Calculated properties

Compound & Symmetry & Theory & Result \\
\hline
rhombohedral Ca$_3$N$_8$Ta$_3$V & R$\bar{3}$m, #166 & r²SCAN & resistivity times mean free path along worst axis 42.2 ×10⁻¹⁶ Ω m²; spin polarisation of current -34 % \\
rhombohedral AgAuCa$_4$Pd$_2$ & R$\bar{3}$m, #166 & r²SCAN & resistivity times mean free path along worst axis 13.7 ×10⁻¹⁶ Ω m² \\
tetragonal ordered Ni$_3$Ga$_{0.2}$Al$_{0.8}$ & P4/mmm, #123 & r²SCAN & resistivity times mean free path along worst axis 14.4 ×10⁻¹⁶ Ω m²; spin polarisation of current 4 % \\
rhombohedral Co$_3$Se$_8$ & R$\bar{3}$, #148 & r²SCAN & resistivity times mean free path along worst axis 131 ×10⁻¹⁶ Ω m²; spin polarisation of current 100 % \\